At the PET-OMAD-S (machine-learned potential) level, Cd3ZnS4 in P3m1 shows a unit cell volume (8 atoms) of 186.7 Å³.
At the PBEsol level, Zn4Se3S in Pm-3m shows a volume of the conventional unit cell of 141.5 Å³, a number of atoms in the cell of 8 and a volume per atom of 17.68 Å³.
According to r²SCAN, Sr2LaOsO6 in Pc has a volume of the conventional unit cell of 293.2 Å³, a number of formula units Z of 2 and a volume per atom of 14.66 Å³.
According to r2SCAN+rVV10, GeCl4 in P21/c has a volume of the conventional unit cell (Z = 4) of 562.6 Å³.
According to r2SCAN+rVV10, Li2Ge3I8 in C2/m has a unit cell volume of 861.9 Å³ and a number of atoms in the cell of 26.
According to r2SCAN+rVV10, BiGaZrO5 in P21/c has a volume of the conventional unit cell of 816.0 Å³ and a number of atoms in the cell of 64.
At the r²SCAN level, ordered Sr2.5Ca0.5Cd2 in P4/mmm shows a cell volume V (10 atoms) of 361.2 Å³.
At the HISS level, MnFe2Ga in P4/mmm (remark: doubtful) shows a volume of the unit cell of 56.59 Å³ and a number of atoms in the cell of 4.
At the r²SCAN level, NaAlO2 in Cm shows a volume of the conventional unit cell (Z = 22) of 1082 Å³.
According to r²SCAN, Ti4Nb2Re4Hg3 in I4/mmm has a unit-cell volume (Z = 2) of 441.5 Å³ and a volume per atom of 16.98 Å³.
According to TM, Pd2Cd5Au in Cmmm has a conventional cell volume of 284.2 Å³, a number of atoms in the cell of 16 and a volume per atom of 17.76 Å³.
According to PBEsol, LaInSTe in R3m has a volume of the unit cell (hexagonal axes, 12 atoms) of 377.2 Å³.
At the r2SCAN+rVV10 level, antifluorite Rb2Te in Fm-3m shows a unit cell volume (Z = 4) of 608.9 Å³.
According to LDA, Ag2Bi2SeSF4 in Amm2 (remark: doubtful: it relaxed to a cell whose proportions differ from the given one's by over 8%) has a unit cell volume of 390.0 Å³, a number of atoms in the cell of 20 and a volume per atom of 19.50 Å³.
According to rev-vdW-DF2, GeSe2 in P-3m1 has a unit cell volume (Z = 1) of 68.86 Å³ and a volume per atom of 22.95 Å³.
At the LDA level, SrCaNI in P-3m1 shows a unit cell volume of 185.5 Å³ and a number of atoms in the cell of 8.